First-principles data

When Y4MgAgZn2 in R-3m is calculated with DFT-r2SCAN, the reflectivity (450 nm) is 47 %, the reflectivity (550 nm) is 50 %, the reflectivity (633 nm) is 50 % and the reflectivity (650 nm) is 50 %. We ran r²SCAN shifted to the HSE06 gap + SOC on PbHF3 in P21/m and found that its threshold energy for direct absorption of 1 per micrometer is 5.76 eV, its theoretical offset of the absorption onset above the band gap is 0.37 eV, its threshold energy for direct absorption of 10 per micrometer is 5.99 eV, its α_dir(589 nm) is 0.00 per μm and its ideal solar cell efficiency η (thickness L = 0.5 μm, direct absorption) is 0.0 %. We ran DFT-HSE06 on K6SrO4 in P6_3mc and found that its theoretical bandgap energy is 3.35 eV. We ran DFT-r2SCAN on the (111) face of Y2Ir5B4 in Fmmm (outermost layer Ir, subsurface Y and, on the other side, outermost layer Y, subsurface B) and found that its avg. surface energy γs is 2.26 J/m^2 and its azimuthally averaged mean surface stress (tensile > 0) is 1.4 N/m. When Mg2Rh5B4 in Fmmm is calculated with DFT-r2SCAN (remark: metallic, and in good metals electrons carry most of the heat), the bulk/shear modulus ratio is 2.28, the vl is 6.28 km s⁻¹, the shear wave velocity is 3.31 km s⁻¹, the average sound velocity is 3.70 km s⁻¹, the Debye temperature TD is 470 K and the κ_min is 1.3 W/mK. We ran DFT-r2SCAN on Hg2ZnO3 in Cmc2_1 and found that its shear modulus μ is 8.8 GPa, its E-modulus is 25.6 GPa, its negative ratio of transverse to axial strain is 0.46, its density is 9.26 g/cc, its bulk modulus B is 105 GPa and its A^U is 7.5. When Pr2H2I3Br in P3m1 is calculated with r²SCAN+rVV10 shifted to the HSE06 gap, the refractive index n (λ → ∞) is 2.24, the high-frequency dielectric constant is 5.02, the refractive index at 589 nm is 2.34, the long-wavelength birefringence is 0.042, the birefringence value (Δn) at λ = 589 nm is 0.056 and the Abbe value is 17. We ran DFT-r2SCAN on LaY3Mn4Si4 in P4mm and found that its n(Mn 3d) per atom summed over filled states is 5.6, its occupied Mn 3d band centre relative to EF is -3.33 eV, its n(Si 3p) per atom summed over filled states is 3.4 and its occupied Si 3p band centre relative to EF is -2.83 eV. We ran DFT-r2SCAN on RhIn5 in I4/mcm and found that its N(EF) is 0.39 per eV per atom. When Sr8Ag2Zn in C2/m is calculated with DFT-r2SCAN, the density is 3.67 g/cc. When zinc silicate phase III is calculated with DFT-r2SCAN, the Bader partial charge averaged over Zn sites is 1.36 e, the Bader partial charge averaged over Si sites is 3.31 e and the Bader partial charge averaged over O sites is -1.51 e. When a nanosheet of Pt3TiTeSe7 in Cm (1-layer) is calculated with HSE06+D3(BJ) (remark: doubtful), the surface ionization energy is 5.84 eV.